According to r2SCAN meta-GGA, MnCrVGe in F-43m (remark: metallic, and in good metals electrons carry most of the heat) has a Pugh's ductility index (B/G) of 2.01, a longitudinal speed of sound of 6.39 km/s, a transverse speed of sound of 3.50 km/s, a mean sound velocity vm of 3.90 km/s, a ΘD of 502 K and a glass limit of κ_lat of 1.4 W m⁻¹ K⁻¹.